{"compound": "Mg2CdZnTe4", "space_group": "Pmm2", "system": "+2.25% [010]/[100] shear strain", "method": "GGA-PBEsol", "lowest optical phonon frequency at Γ (imaginary shown as negative) [cm^-1]": 33.91, "ε_∞ (isotropic average)": 7.097, "mean long-wavelength refractive index": 2.664}
{"compound": "AlB2-type yttrium diboride", "system": "T = 600 K", "method": "r²SCAN", "remark": "metallic, and in good metals electrons carry most of the heat; by r2SCAN, their part is 50 W/(m K) at 300 K; the lattice part leaves out scattering by electrons, so may be too high", "lattice contribution to the thermal conductivity parallel to a [W m⁻¹ K⁻¹]": 16, "κ_L along b [W m⁻¹ K⁻¹]": 16, "lattice thermal conductivity along [001] [W m⁻¹ K⁻¹]": 24}
{"compound": "InGaP2(100) [P-4m2] [zincblende (110)]/Sr2In2O5(100) [Ima2]", "method": "r²SCAN+rVV10 with HSE06 band edges", "valence-band edge of InGaP2 above that of Sr2In2O5 [eV]": 0.89, "conduction-band edge of InGaP2 above that of Sr2In2O5 [eV]": 0.37}
{"compound": "ZrPtAl", "space_group": "P-62m", "method": "HSE", "average volume per atom [Å³ per atom]": 17.7}
{"compound": "NpHS", "space_group": "P-6m2", "method": "r²SCAN", "energy above the convex hull [meV per atom]": 0.0, "cohesive energy [eV/atom]": 4.79, "ρ [g/cm3]": 9.01, "energy of formation including the spin-orbit interaction [eV/atom]": -1.519}
{"compound": "YH2Cl", "space_group": "R-3m", "method": "r²SCAN+rVV10", "E(VB) − E(VB−1) [eV]": 1.89}
{"compound": "La3Mg2Ag3", "space_group": "P63/mcm", "method": "r²SCAN", "plasma frequency [eV]": 2.51, "rms electron group velocity at E_F [×10⁵ m/s]": 2.80, "ρ·λ [×10⁻¹⁶ Ω m²]": 24.0, "ħω_p,min [eV]": 2.12, "largest intraband plasma frequency [eV]": 3.14, "resistivity scaling figure of merit ρλ for the best axis [×10⁻¹⁶ Ω m²]": 16.9}
{"compound": "Hf2Te3", "space_group": "R-3", "method": "r²SCAN+rVV10", "average volume per atom [Å³ per atom]": 27.6}